La2Co3RuGe4 (P-4m2) by DFT (r2SCAN) => net magnetic moment 0.00 μB per formula unit
AlSbO3 (Pcca) by hybrid DFT (HSE06) => net moment 0.00 μB/formula unit
MgAlBO4 (Imma) by DFT (r2SCAN) => net magnetic moment 0.00 μB/formula unit
CoMnTe2 (P-3m1) by DFT (PBEsol) => magnetic moment per formula unit 2.92 μB
molybdic oxide (MoO3) (P31m) by r2SCAN+rVV10 => magnetic moment per formula unit 0.00 μB
SrMo2O7 (Ibam) by DFT (r2SCAN) => magnetic moment 0.00 μB/formula unit
Ta4Fe3 (I4/mmm) by DFT (r2SCAN) => total magnetic moment 4.07 μB/formula unit
CdTh3Pa2Te4 (P4/mmm) by r2SCAN+rVV10 => total magnetic moment per formula unit 0.00 Bohr magnetons
CeCuCd (P-62m) by rMS-RPBEl (remark: doubtful) => total magnetic moment 0.78 μB/formula unit
Mn3Rh4Ge (I4/mmm) by DFT (r2SCAN) => magnetic moment per formula unit 13.46 μB
germanium monosulfide (GeS) (R3m) by optB86b-vdW => net moment per formula unit 0.00 μB
CaMnS2O8 (C2/m) by SCAN+rVV10 (remark: other calculations of this phase find no net moment) => magnetic moment 5.00 μB per formula unit
HfTiMoO7 (Cmcm) by DFT (r2SCAN) => magnetic moment per formula unit 0.00 μB
BaEuHg2S4 (Pmc21) by PBE+U (remark: another spin order may be lower) => magnetic moment per formula unit 7.00 μB
KReP2 (P63/mmc) by r2SCAN+rVV10 => magnetic moment 0.00 μB per formula unit
zavaritskite (bismuth oxide fluoride) by r2SCAN+rVV10 => total magnetic moment 0.00 μB per formula unit
Ta3Ni6Si2 (Im-3m) by DFT (r2SCAN) (remark: the magnetic order is undecided) => net moment 1.51 μB/formula unit
La2InO (Cmcm) by DFT (r2SCAN) (remark: the magnetic order is undecided) => magnetic moment 0.30 μB/formula unit
CsNbCl3 (P63/mmc) by r2SCAN+rVV10 => magnetic moment 0.00 μB/formula unit
BaCu3NbO5 (I4mm) by DFT (r2SCAN) => total spin moment 0.00 μB/formula unit
Mn2InGe (I4mm) by DFT (PBEsol) => net magnetic moment 0.46 μB per formula unit
Y2NiGa (P21/m) by DFT (r2SCAN) => total magnetic moment per formula unit 0.00 Bohr magnetons
Cs2VSe3 (Cmcm) by DFT (r2SCAN) (remark: the magnetic order is undecided) => magnetic moment per formula unit 1.00 μB
Nb3Se2 (P-3m1) by rev-vdW-DF2 => total magnetic moment per formula unit 0.00 μB
Nb2CN (I41/amd) by DFT (r2SCAN) => magnetic moment per formula unit 0.00 μB
dimanganese trioxide (Mn2O3) (Imm2) by r2SCAN+U => total magnetic moment 8.0 μB/formula unit
Mn2SnPb3 (Fmm2) by rev-vdW-DF2 (remark: another spin order may be lower) => total magnetic moment 5.47 μB per formula unit
YSbF8 (P-1) by r2SCAN+rVV10 => total spin moment 0.00 μB/formula unit
AgScSe2 (R-3m) by DFT (r2SCAN) => magnetic moment 0.00 μB per formula unit
trimanganese silicide (Mn3Si) (Fm-3m) by DFT (PBEsol) (remark: doubtful) => net moment 1.06 μB/formula unit
Mg7Bi (P-6m2) by DFT (r2SCAN) => net magnetic moment 0.00 μB per formula unit
TiMoTe4 (Pmn21) by r2SCAN+D4 => total magnetic moment 0.00 μB/formula unit